DFT results

formula & space group & functional & remark & result & measured \\
\hline
CuCaAs & P6₃/mmc, no. 194 & the RPA on formation and cohesion (on PBEsol's orbitals) & from grey As & RPA formation energy -0.89 eV/atom & - \\
Cu3Au-type InMg₃ & - & the RPA on formation and cohesion (on PBEsol's orbitals) & from fcc In & RPA formation energy -0.09 eV/atom & - \\
AlB2 & P6/mmm & the RPA on formation and cohesion (on PBE's orbitals) & - & RPA formation energy -0.06 eV/atom; cohesive energy in the random-phase approximation 4.83 eV/atom & formation enthalpy -67 kJ/mol (hexagonal) \\
PtIrLaGeSi & P4/nmm, no. 129 & the RPA on formation and cohesion (on PBEsol's orbitals) & - & RPA formation energy -1.02 eV/atom & - \\
InLi₅ & C2/m, no. 12 & the RPA on formation and cohesion (on PBEsol's orbitals) & from fcc In & RPA formation energy -0.19 eV/atom & - \\
trinickel silicide (Ni₃Si) & P6₃/mmc, no. 194 & the RPA on formation and cohesion (on PBEsol's orbitals) & - & RPA formation energy -0.34 eV/atom & Ni3Si (β', cubic, Pm-3m): formation enthalpy -35.5 kcal/mol \\
CoScC₂ & P4/nmm, no. 129 & the RPA on formation and cohesion (on PBEsol's orbitals) & from ferromagnetic hcp Co & RPA formation energy -0.35 eV/atom & - \\
YIrH6 & R-3m & the RPA on formation and cohesion (on PBE's orbitals) & - & RPA formation energy -0.43 eV/atom; cohesive energy in the random-phase approximation 3.56 eV/atom & - \\